When the Be-Mg pair (Be_{Al}–Mg_{Al}) in wurtzite aluminium nitride is calculated with DFT-HSE06, the binding energy for (Be_{Al}–Mg_{Al})[+] from Be_{Al}[0] + Mg_{Al}[0] + h⁺ (energy released on pairing) is 0.22 eV, the binding energy for (Be_{Al}–Mg_{Al})[0] from Be_{Al}[0] + Mg_{Al}[0] (energy released on pairing) is 0.17 eV, the binding energy for (Be_{Al}–Mg_{Al})[-] from Be_{Al}[0] + Mg_{Al}[-] (energy released on pairing) is 0.08 eV and the binding energy for (Be_{Al}–Mg_{Al})[2-] from Be_{Al}[-] + Mg_{Al}[-] (energy released on pairing) is -0.55 eV.
We ran DFT-HSE06 on the Al-Na pair (Al_{Si}–Naᵢ) in quartz (silicon(IV) oxide) [P3₂21] (remark: the host may rearrange around Al_Si–Na_i(-2); some electrons of Al_Si–Na_i(-2) may be the host's own; the host may rearrange around Na_i(-1)) and found that its binding energy for (Al_{Si}–Naᵢ)[2-] from Al_{Si}[-] + Naᵢ[-] (energy released on pairing) is -0.27 eV.
We ran DFT-HSE06 on the As-Ga pair (As_{Si}–Ga_{Si}) in zinc-blende Si₀.₅Ge₀.₅ [F-43m] (an ordered alloy) (remark: As_Si–Ga_Si(0) can rearrange into a lower defect) and found that its binding energy for (As_{Si}–Ga_{Si})[0] from As_{Si}[+] + Ga_{Si}[-] (energy released on pairing) is 0.29 eV.
When the C-N pair (C_{O}–N_{O}) in monoclinic hafnium(IV) oxide is calculated with DFT-r2SCAN (remark: a level of C_O–N_O may be missing), the binding energy for (C_{O}–N_{O})[3+] from C_{O}[4+] + N_{O}[-] (energy released on pairing) is 3.24 eV, the binding energy for (C_{O}–N_{O})[2+] from C_{O}[3+] + N_{O}[-] (energy released on pairing) is 2.88 eV, the binding energy for (C_{O}–N_{O})[+] from C_{O}[2+] + N_{O}[-] (energy released on pairing) is 2.52 eV and the binding energy for (C_{O}–N_{O})[3-] from C_{O}[2-] + N_{O}[-] (energy released on pairing) is -0.52 eV.
When the In-Si pair (In_{Ga}–Si_{Ga}) in ZB gallium monoarsenide is calculated with DFT-r2SCAN, the binding energy for (In_{Ga}–Si_{Ga})[+] from In_{Ga}[0] + Si_{Ga}[+] (energy released on pairing) is 0.02 eV.
When the Si-vacancy pair (Si_{Ga}–V_{Ga}) in alpha-gallium mononitride is calculated with DFT-r2SCAN, the binding energy for (Si_{Ga}–V_{Ga})[+] from Si_{Ga}[+] + V_{Ga}[0] (energy released on pairing) is 0.31 eV, the binding energy for (Si_{Ga}–V_{Ga})[0] from Si_{Ga}[+] + V_{Ga}[-] (energy released on pairing) is 0.91 eV, the binding energy for (Si_{Ga}–V_{Ga})[-] from Si_{Ga}[+] + V_{Ga}[2-] (energy released on pairing) is 1.27 eV and the binding energy for (Si_{Ga}–V_{Ga})[2-] from Si_{Ga}[+] + V_{Ga}[3-] (energy released on pairing) is 1.62 eV.
We ran DFT-HSE06 on Al on B's site next to B on N's site in h-BN [P63/mmc] (remark: Al_B–B_N(+4) may not be converged; B_N(+1) may not be converged) and found that its binding energy for (Al_{B}–B_{N})[4+] from Al_{B}[0] + B_{N}[+] + 3 h⁺ (energy released on pairing) is 3.28 eV.
We ran DFT-r2SCAN on Be on Si's site next to Ti on Si's site in 4H-SiC [P63mc] and found that its binding energy for (Be_{Si}–Ti_{Si})[0] from Be_{Si}[0] + Ti_{Si}[0] (energy released on pairing) is 0.20 eV, its binding energy for (Be_{Si}–Ti_{Si})[-] from Be_{Si}[-] + Ti_{Si}[0] (energy released on pairing) is 0.14 eV and its binding energy for (Be_{Si}–Ti_{Si})[2-] from Be_{Si}[2-] + Ti_{Si}[0] (energy released on pairing) is 0.21 eV.